Simulation summary

[r²SCAN] Ni2AuGa2 in P4/mbm: energy above hull = 66 meV/atom, cohesive energy = 3.94 eV/atom, states at Fermi level = 0.40 per eV per atom, unenhanced Sommerfeld coefficient = 4.65 mJ/(mol K²), density = 11.34 g/cm³, formation energy with spin-orbit coupling = -0.259 eV/atom
[r²SCAN] Sc4ZnGeC2 in P-6m2: energy above hull = 109 meV/atom, cohesive energy = 5.19 eV/atom, states at Fermi level = 0.25 per eV per atom, unenhanced Sommerfeld coefficient = 4.80 mJ/(mol K²), density = 4.21 g/cm³
[r²SCAN] zirconium selenide Zr2Se in Pnnm: energy above hull = 0.0 meV/atom, cohesive energy = 5.69 eV/atom, states at Fermi level = 0.60 per eV per atom, unenhanced Sommerfeld coefficient = 4.26 mJ/(mol K²), density = 7.14 g/cm³
[r²SCAN] intermetallic ScMg4Ag in P4/mmm: energy above hull = 20 meV/atom, cohesive energy = 2.38 eV/atom, states at Fermi level = 0.55 per eV per atom, unenhanced Sommerfeld coefficient = 7.80 mJ/(mol K²), density = 3.26 g/cm³
[r²SCAN] intermetallic Y5Zn in P4/mmm: energy above hull = 51 meV/atom, cohesive energy = 3.76 eV/atom, states at Fermi level = 0.89 per eV per atom, unenhanced Sommerfeld coefficient = 12.60 mJ/(mol K²), density = 4.72 g/cm³
[r²SCAN] intermetallic FeCo2Ni in Cmme: energy above hull = 84 meV/atom, cohesive energy = 4.73 eV/atom, states at Fermi level = 0.54 per eV per atom, unenhanced Sommerfeld coefficient = 5.12 mJ/(mol K²), density = 8.78 g/cm³
[r²SCAN] intermetallic MoIrPt in Imm2: energy above hull = 66 meV/atom, cohesive energy = 6.45 eV/atom, states at Fermi level = 0.61 per eV per atom, unenhanced Sommerfeld coefficient = 4.29 mJ/(mol K²), density = 17.99 g/cm³, formation energy with spin-orbit coupling = -0.296 eV/atom
[r²SCAN] intermetallic BaAg10Zn2 in Fmmm: energy above hull = 18 meV/atom, cohesive energy = 2.68 eV/atom, states at Fermi level = 0.31 per eV per atom, unenhanced Sommerfeld coefficient = 9.5 mJ/(mol K²), density = 8.98 g/cm³
[r²SCAN] intermetallic Hf5FeZn4 in P4/mmm: energy above hull = 15 meV/atom, cohesive energy = 4.46 eV/atom, states at Fermi level = 0.37 per eV per atom, unenhanced Sommerfeld coefficient = 8.8 mJ/(mol K²), density = 11.6 g/cm³, formation energy with spin-orbit coupling = -0.229 eV/atom
[r²SCAN] Mn2ZrSiC in Cmcm: energy above hull = 124 meV/atom, cohesive energy = 5.37 eV/atom, states at Fermi level = 0.51 per eV per atom, unenhanced Sommerfeld coefficient = 6.00 mJ/(mol K²), density = 6.25 g/cm³
[r²SCAN] intermetallic LaRhAl in P-62m: energy above hull = 38 meV/atom, cohesive energy = 5.15 eV/atom, states at Fermi level = 0.84 per eV per atom, unenhanced Sommerfeld coefficient = 5.91 mJ/(mol K²), density = 7.10 g/cm³
[r²SCAN] rubidium neptunium molybdenum oxide RbNpMoO6 in C2/m: energy above hull = 100 meV/atom, cohesive energy = 5.65 eV/atom, states at Fermi level = 0.13 per eV per atom, unenhanced Sommerfeld coefficient = 2.70 mJ/(mol K²), density = 5.60 g/cm³, formation energy with spin-orbit coupling = -2.585 eV/atom
[r²SCAN] intermetallic Sc2MnIr3 in P6_3/mmc: energy above hull = 74 meV/atom, cohesive energy = 6.27 eV/atom, states at Fermi level = 0.65 per eV per atom, unenhanced Sommerfeld coefficient = 9.18 mJ/(mol K²), density = 12.29 g/cm³, formation energy with spin-orbit coupling = -0.838 eV/atom
[r2SCAN+rVV10] intermetallic BaSrPtGa in R3m: energy above hull = 37 meV/atom, cohesive energy = 4.02 eV/atom, states at Fermi level = 1.05 per eV per atom, unenhanced Sommerfeld coefficient = 9.88 mJ/(mol K²), density = 5.72 g/cm³, formation energy with spin-orbit coupling = -0.671 eV/atom
[r²SCAN] intermetallic ScAgAlSn in Pmmm: energy above hull = 59 meV/atom, cohesive energy = 3.79 eV/atom, states at Fermi level = 0.31 per eV per atom, unenhanced Sommerfeld coefficient = 2.88 mJ/(mol K²), density = 6.39 g/cm³, formation energy with spin-orbit coupling = -0.354 eV/atom
[r²SCAN] Y2TiNi4Ge3 in P-4m2: energy above hull = 55 meV/atom, cohesive energy = 5.01 eV/atom, states at Fermi level = 0.55 per eV per atom, unenhanced Sommerfeld coefficient = 13.0 mJ/(mol K²), density = 7.05 g/cm³